Calculated properties

Compound	Space group	Method	Result
Ce1 La1 Mg2	Fm-3m	PET-OMat-S (machine-learned potential)	cell volume 477.8 Å³; number of formula units Z 4; volume per atom 29.86 Å³
Br6 Ta1 Tl1	I-4	vdW-DF-cx	volume of the unit cell 532.3 Å³; number of atoms in the cell 16
I4 Pt1 Rb2	P4/mmm	r²SCAN+rVV10	cell volume V (Z = 1) 307.1 Å³; volume per atom 43.87 Å³
C4 Ge7 Sn1	Cm	PET-MAD-S 1.6 (machine-learned potential)	cell volume V 381.7 Å³; number of formula units Z 2
Ag2 S1	Cmcm	DFT (PBEsol)	unit cell volume 232.3 Å³; number of atoms in the cell 12
Ca4Ge3Si	Pmm2	r2SCAN meta-GGA	cell volume 195.0 Å³; number of atoms in the cell 8
Al1 La1 Mg1 Y1	F-43m	vdW-DF2	unit cell volume (Z = 4) 450.6 Å³
RaGe	P212121	r2SCAN meta-GGA	volume of the conventional unit cell 573.6 Å³; number of atoms in the cell 16
Ba(OH)F	Imm2	r²SCAN+rVV10	cell volume (Z = 2) 127.3 Å³; volume per atom 15.91 Å³
ordered Mg0.25Zn0.75O	I-42m	DFT (PBEsol)	unit cell volume 188.8 Å³; number of atoms in the cell 16; volume per atom 11.80 Å³
B2 Na3 O6 Sc1	Pnnm	r2SCAN meta-GGA	unit cell volume 280.3 Å³; number of atoms in the cell 24
SrHgSi	P63/mmc	HSE06 hybrid DFT	volume of the conventional unit cell 157.8 Å³; number of atoms in the cell 6; volume per atom 26.30 Å³